Compound & Symmetry & Method & Result \\
\hline
BaScAgTeSe2 & Cmc21, no. 36 & PBEsol & cell volume V 623.3 Å³; number of formula units Z 4 \\
orthorhombic LuSi & Cmcm, No. 63 & LDA & cell volume V 150.5 Å³; number of formula units Z 4 \\
fluorite-type SnO2 & Fm-3m & PBE & cell volume V (Z = 4) 136.7 Å³ \\
tetragonal RuPb$_{2}$ & I4/mcm, No. 140 & OFR2 & cell volume V (12 atoms) 256.5 Å³ \\
CsNbI6 & R-3m & HSE06 & cell volume V (hexagonal axes, 24 atoms) 1233 Å³; volume per atom 51.36 Å³ \\
Mn4Ni3Pd & I4/mmm & PBEsol & cell volume V 200.9 Å³; number of atoms in the cell 16 \\
rhombohedral KTlPb$_{2}$Br$_{6}$ & R3, No. 146 & PBEsol & cell volume V (hexagonal axes, 30 atoms) 1119 Å³ \\
rhombohedral CdCN$_{2}$ & R-3m, No. 166 & PBEsol & cell volume V (hexagonal axes) 156.2 Å³; number of atoms in the cell 12 \\